First-principles data

formula  symmetry  case  theory  anisotropic Eliashberg Tc with the r2SCAN functional (incl. SOC correction, if any) [K]
Nb3S4  #176  spin-orbit: if heavy  anisotropic Eliashberg theory in r²SCAN  8.8
ZrTi3N3  #160  -  anisotropic Eliashberg theory in r²SCAN  3.7
V4SiC2  #63  -  anisotropic Eliashberg theory in r²SCAN  0.3